Within DFT (LDA), As2 Ge2 Te5 in P-3m1 is found to have a conventional cell volume (Z = 1) of 235.0 Å³. La2 Ni1 P1 in Pnma was studied in DFT-HSE06, where its unit cell volume equals 376.6 Å³, its number of formula units Z equals 4 and its volume per atom equals 23.54 Å³. BiSb in P4/mmm was studied in r2SCAN+rVV10, where its volume of the unit cell equals 63.54 Å³ and its number of formula units Z equals 1. Au1 Bi1 O2 in C2/m was studied in SevenNet-0 (machine-learned potential), where its cell volume V (16 atoms) equals 298.5 Å³. cobalt carbodiimide (CoCN2) in P63/mmc was studied in r2SCAN-L, where its volume of the conventional unit cell equals 71.35 Å³, its number of formula units Z equals 2 and its volume per atom equals 8.919 Å³. Within DFT-PBEsol, Ba1 Cu2 Sb2 in P4/nmm is found to have a unit cell volume of 226.9 Å³ and a number of atoms in the cell of 10. Au1 In1 Tb1 in P63mc was studied in DFT-r2SCAN, where its conventional cell volume (Z = 2) equals 139.4 Å³. Within rev-vdW-DF2, Pd2 Se3 Te1 in Pc is found to have a cell volume V of 256.6 Å³ and a number of formula units Z of 2. Cd1 Mg1 O8 Zn6 in Pm was studied in DFT-PBE, where its volume of the conventional unit cell (16 atoms) equals 206.5 Å³. In5B2P5As2 in Imm2 was studied in DFT-PBEsol, where its volume of the unit cell (Z = 2) equals 602.8 Å³. Re5 S6 Se4 in Cm was studied in rVV10, where its volume of the unit cell equals 588.5 Å³ and its number of atoms in the cell equals 30. Within DFT-r2SCAN, Ca1 Ge1 Mg3 N4 in Cm is found to have a volume of the conventional unit cell of 229.9 Å³ and a number of atoms in the cell of 18. Au4 Ga1 La1 in Cmcm was studied in DFT-r2SCAN, where its volume of the conventional unit cell equals 493.0 Å³ and its number of atoms in the cell equals 24. Hf1 N6 Ti4 Zr1 in Cm was studied in DFT-PBEsol, where its conventional cell volume equals 243.6 Å³ and its number of atoms in the cell equals 24. Within DFT-PBEsol, Ag1 Ga1 O8 Te2 in C2/m is found to have a volume of the conventional unit cell of 353.6 Å³ and a number of atoms in the cell of 24. Mg1 Pb1 Zn1 in P63/mmc was studied in DFT-r2SCAN, where its unit-cell volume equals 132.5 Å³ and its number of formula units Z equals 2. Ag1 I3 O9 Pd1 in P-1 was studied in r2SCAN+D3, where its volume of the unit cell (Z = 2) equals 427.0 Å³. Within PET-MAD-S 1.6 (machine-learned potential), Ti5Al2C3 MAX phase is found to have a conventional cell volume (hexagonal axes) of 396.6 Å³, a number of formula units Z of 3 and a volume per atom of 13.22 Å³. Within AM05+U, Al4 La1 Y1 in F-43m is found to have a unit-cell volume of 501.1 Å³, a number of formula units Z of 4 and a volume per atom of 20.88 Å³. Within r2SCAN+rVV10, K3 La1 Sb2 Te6 in C2/m is found to have a cell volume (Z = 2) of 871.2 Å³. C6 Si4 V1 W1 in P3m1 was studied in SevenNet-0 (machine-learned potential), where its conventional cell volume equals 131.2 Å³ and its number of atoms in the cell equals 12. Pt1 Ru1 Y1 in Imma was studied in PET-OMat-S (machine-learned potential), where its unit cell volume equals 220.7 Å³, its number of formula units Z equals 4 and its volume per atom equals 18.39 Å³. Ge1 Pt1 S3 Se1 in Pm was studied in SCAN+rVV10, where its unit cell volume equals 120.9 Å³ and its number of formula units Z equals 1. Cd4 S3 Se6 Te1 Zn6 in Pm was studied in DFT-PBEsol, where its volume of the conventional unit cell equals 483.8 Å³ and its number of atoms in the cell equals 20.